DFT results

double perovskite Ba2ScSbO6 by r2SCAN, harmonic => vibrational entropy at 298 K by r2SCAN 221 J/(mol K), highest phonon at Γ without the LO shift by r2SCAN 748 cm⁻¹, most imaginary phonon (negative, or 0 if there is none) by r2SCAN 0 cm⁻¹, lowest optical phonon at Γ (negative if imaginary) by r2SCAN 120 cm⁻¹, mean phonon frequency by r2SCAN 312 cm⁻¹, zero-point energy by r2SCAN 58.0 meV per atom
orthorhombic hafnium tantalum carbide HfTa2C2 [Immm] by r2SCAN, harmonic => vibrational entropy at 298 K by r2SCAN 115.5 J/(mol K), highest phonon at Γ without the LO shift by r2SCAN 648 cm⁻¹, most imaginary phonon (negative, or 0 if there is none) by r2SCAN 0 cm⁻¹, lowest optical phonon at Γ (negative if imaginary) by r2SCAN 118 cm⁻¹, mean phonon frequency by r2SCAN 343 cm⁻¹, zero-point energy by r2SCAN 63.8 meV per atom
tetragonal barium copper oxide BaCu4O4 [P4/nbm] by r2SCAN, harmonic => vibrational entropy at 298 K by r2SCAN 277.2 J/(mol K), highest phonon at Γ without the LO shift by r2SCAN 646 cm⁻¹, most imaginary phonon (negative, or 0 if there is none) by r2SCAN 0 cm⁻¹, lowest optical phonon at Γ (negative if imaginary) by r2SCAN 55 cm⁻¹, mean phonon frequency by r2SCAN 260 cm⁻¹, zero-point energy by r2SCAN 48.4 meV per atom
monoclinic cobalt manganese nitride Co3Mn10N13 [C2/m] by r2SCAN, harmonic => vibrational entropy at 298 K by r2SCAN 486 J/(mol K), highest phonon at Γ without the LO shift by r2SCAN 517 cm⁻¹, lowest optical phonon at Γ (negative if imaginary) by r2SCAN 112 cm⁻¹, mean phonon frequency by r2SCAN 320 cm⁻¹, zero-point energy by r2SCAN 59.4 meV per atom, top of the phonon spectrum by r2SCAN 535 cm⁻¹
orthorhombic tantalum vanadium boride TaVB3 [Cmcm] by r2SCAN, harmonic => vibrational entropy at 298 K by r2SCAN 68.0 J/(mol K), highest phonon at Γ without the LO shift by r2SCAN 846 cm⁻¹, most imaginary phonon (negative, or 0 if there is none) by r2SCAN 0 cm⁻¹, lowest optical phonon at Γ (negative if imaginary) by r2SCAN 134 cm⁻¹, mean phonon frequency by r2SCAN 470 cm⁻¹, zero-point energy by r2SCAN 87.5 meV per atom
Nd3NiGa10 [Pmmm] by r2SCAN, harmonic => vibrational entropy at 298 K by r2SCAN 518 J/(mol K), highest phonon at Γ without the LO shift by r2SCAN 268 cm⁻¹, most imaginary phonon (negative, or 0 if there is none) by r2SCAN 0 cm⁻¹, lowest optical phonon at Γ (negative if imaginary) by r2SCAN 41 cm⁻¹, mean phonon frequency by r2SCAN 145 cm⁻¹, zero-point energy by r2SCAN 27.0 meV per atom
monoclinic Li4Ni3Ti3O7(TeO6)(TeO3) [Cm] by harmonic phonons (r2SCAN, with PBEsol+U's Born charges) => vibrational entropy at 298 K by r2SCAN 468 J/(mol K), harmonic heat capacity at 298 K by r2SCAN 521 J/(mol K), highest phonon at Γ without the LO shift by r2SCAN 759 cm⁻¹, most imaginary phonon (negative, or 0 if there is none) by r2SCAN 0 cm⁻¹, lowest optical phonon at Γ (negative if imaginary) by r2SCAN 83 cm⁻¹, mean phonon frequency by r2SCAN 379 cm⁻¹
Fe2Co7Al2B8 [I-4m2] by r2SCAN, harmonic => vibrational entropy at 298 K by r2SCAN 308 J/(mol K), highest phonon at Γ without the LO shift by r2SCAN 819 cm⁻¹, most imaginary phonon (negative, or 0 if there is none) by r2SCAN 0 cm⁻¹, lowest optical phonon at Γ (negative if imaginary) by r2SCAN 80 cm⁻¹, mean phonon frequency by r2SCAN 395 cm⁻¹, zero-point energy by r2SCAN 73.5 meV per atom
double perovskite barium indium niobate (Ba2InNbO6) by r2SCAN, harmonic => vibrational entropy at 298 K by r2SCAN 248 J/(mol K), highest phonon at Γ without the LO shift by r2SCAN 797 cm⁻¹, most imaginary phonon (negative, or 0 if there is none) by r2SCAN 0 cm⁻¹, lowest optical phonon at Γ (negative if imaginary) by r2SCAN 65 cm⁻¹, mean phonon frequency by r2SCAN 289 cm⁻¹, zero-point energy by r2SCAN 53.8 meV per atom
orthorhombic Pt-Au-Zn compound Pt6AuZn5 [Immm] by r2SCAN, harmonic => vibrational entropy at 298 K by r2SCAN 472 J/(mol K), highest phonon at Γ without the LO shift by r2SCAN 210 cm⁻¹, most imaginary phonon (negative, or 0 if there is none) by r2SCAN 0 cm⁻¹, lowest optical phonon at Γ (negative if imaginary) by r2SCAN 62 cm⁻¹, mean phonon frequency by r2SCAN 129 cm⁻¹, zero-point energy by r2SCAN 24.0 meV per atom
orthorhombic lanthanum yttrium telluride LaYTe3 [Cmcm] by r2SCAN, harmonic => vibrational entropy at 298 K by r2SCAN 229.0 J/(mol K), highest phonon at Γ without the LO shift by r2SCAN 181 cm⁻¹, most imaginary phonon (negative, or 0 if there is none) by r2SCAN 0 cm⁻¹, lowest optical phonon at Γ (negative if imaginary) by r2SCAN 44 cm⁻¹, mean phonon frequency by r2SCAN 100 cm⁻¹, zero-point energy by r2SCAN 18.7 meV per atom
monoclinic Pd2AsTe [P21/c] by r2SCAN, harmonic => vibrational entropy at 298 K by r2SCAN 170.0 J/(mol K), highest phonon at Γ without the LO shift by r2SCAN 195 cm⁻¹, most imaginary phonon (negative, or 0 if there is none) by r2SCAN 0 cm⁻¹, lowest optical phonon at Γ (negative if imaginary) by r2SCAN 44 cm⁻¹, mean phonon frequency by r2SCAN 115 cm⁻¹, zero-point energy by r2SCAN 21.5 meV per atom
tetragonal platinum indium phosphide Pt8In2P [P4/mmm] by r2SCAN, harmonic => vibrational entropy at 298 K by r2SCAN 441 J/(mol K), highest phonon at Γ without the LO shift by r2SCAN 320 cm⁻¹, most imaginary phonon (negative, or 0 if there is none) by r2SCAN 0 cm⁻¹, lowest optical phonon at Γ (negative if imaginary) by r2SCAN 44 cm⁻¹, mean phonon frequency by r2SCAN 129 cm⁻¹, zero-point energy by r2SCAN 24.1 meV per atom
double perovskite Ba2InSbO6 by r2SCAN, harmonic => vibrational entropy at 298 K by r2SCAN 246 J/(mol K), highest phonon at Γ without the LO shift by r2SCAN 750 cm⁻¹, most imaginary phonon (negative, or 0 if there is none) by r2SCAN 0 cm⁻¹, lowest optical phonon at Γ (negative if imaginary) by r2SCAN 59 cm⁻¹, mean phonon frequency by r2SCAN 291 cm⁻¹, zero-point energy by r2SCAN 54.1 meV per atom
hexagonal ordered Mn5Ge1.5Si1.5 [P-62m] by r2SCAN, harmonic => vibrational entropy at 298 K by r2SCAN 216.8 J/(mol K), highest phonon at Γ without the LO shift by r2SCAN 403 cm⁻¹, most imaginary phonon (negative, or 0 if there is none) by r2SCAN 0 cm⁻¹, lowest optical phonon at Γ (negative if imaginary) by r2SCAN 84 cm⁻¹, mean phonon frequency by r2SCAN 219 cm⁻¹, zero-point energy by r2SCAN 40.7 meV per atom
HfTaWB2 [Amm2] by r2SCAN, harmonic => vibrational entropy at 298 K by r2SCAN 112.0 J/(mol K), highest phonon at Γ without the LO shift by r2SCAN 643 cm⁻¹, most imaginary phonon (negative, or 0 if there is none) by r2SCAN 0 cm⁻¹, lowest optical phonon at Γ (negative if imaginary) by r2SCAN 128 cm⁻¹, mean phonon frequency by r2SCAN 321 cm⁻¹, zero-point energy by r2SCAN 59.8 meV per atom
BaS8 [P2/c] by r2SCAN, harmonic => vibrational entropy at 298 K by r2SCAN 309.6 J/(mol K), highest phonon at Γ without the LO shift by r2SCAN 470 cm⁻¹, most imaginary phonon (negative, or 0 if there is none) by r2SCAN 0 cm⁻¹, lowest optical phonon at Γ (negative if imaginary) by r2SCAN 33 cm⁻¹, mean phonon frequency by r2SCAN 209 cm⁻¹, zero-point energy by r2SCAN 38.8 meV per atom
tetragonal lithium titanium oxide LiTiO2 [P-4m2] by r2SCAN, harmonic => vibrational entropy at 298 K by r2SCAN 62.8 J/(mol K), highest phonon at Γ without the LO shift by r2SCAN 653 cm⁻¹, most imaginary phonon (negative, or 0 if there is none) by r2SCAN 0 cm⁻¹, lowest optical phonon at Γ (negative if imaginary) by r2SCAN 156 cm⁻¹, mean phonon frequency by r2SCAN 367 cm⁻¹, zero-point energy by r2SCAN 68.2 meV per atom
orthorhombic zirconium iron nitride Zr3FeN [Cmcm] by r2SCAN, harmonic => vibrational entropy at 298 K by r2SCAN 137.5 J/(mol K), highest phonon at Γ without the LO shift by r2SCAN 494 cm⁻¹, most imaginary phonon (negative, or 0 if there is none) by r2SCAN 0 cm⁻¹, lowest optical phonon at Γ (negative if imaginary) by r2SCAN 114 cm⁻¹, mean phonon frequency by r2SCAN 225 cm⁻¹, zero-point energy by r2SCAN 41.9 meV per atom
orthorhombic tantalum tungsten boride TaW2B [Cmcm] by r2SCAN, harmonic => vibrational entropy at 298 K by r2SCAN 109.6 J/(mol K), highest phonon at Γ without the LO shift by r2SCAN 602 cm⁻¹, most imaginary phonon (negative, or 0 if there is none) by r2SCAN 0 cm⁻¹, lowest optical phonon at Γ (negative if imaginary) by r2SCAN 99 cm⁻¹, mean phonon frequency by r2SCAN 250 cm⁻¹, zero-point energy by r2SCAN 46.5 meV per atom
orthorhombic zirconium boride Zr3B4 [Immm] by r2SCAN, harmonic => vibrational entropy at 298 K by r2SCAN 110.6 J/(mol K), highest phonon at Γ without the LO shift by r2SCAN 688 cm⁻¹, most imaginary phonon (negative, or 0 if there is none) by r2SCAN 0 cm⁻¹, lowest optical phonon at Γ (negative if imaginary) by r2SCAN 192 cm⁻¹, mean phonon frequency by r2SCAN 400 cm⁻¹, zero-point energy by r2SCAN 74.5 meV per atom
monoclinic praseodymium platinum phosphide PrPt8P2 [C2/m] by r2SCAN, harmonic => vibrational entropy at 298 K by r2SCAN 428 J/(mol K), highest phonon at Γ without the LO shift by r2SCAN 437 cm⁻¹, most imaginary phonon (negative, or 0 if there is none) by r2SCAN 0 cm⁻¹, lowest optical phonon at Γ (negative if imaginary) by r2SCAN 61 cm⁻¹, mean phonon frequency by r2SCAN 150 cm⁻¹, zero-point energy by r2SCAN 27.9 meV per atom
zinc-blende Sn0.5Ge0.5 by r2SCAN, harmonic => vibrational entropy at 298 K by r2SCAN 37.3 J/(mol K), highest phonon at Γ without the LO shift by r2SCAN 236 cm⁻¹, most imaginary phonon (negative, or 0 if there is none) by r2SCAN 0 cm⁻¹, lowest optical phonon at Γ (negative if imaginary) by r2SCAN 236 cm⁻¹, mean phonon frequency by r2SCAN 152 cm⁻¹, zero-point energy by r2SCAN 28.2 meV per atom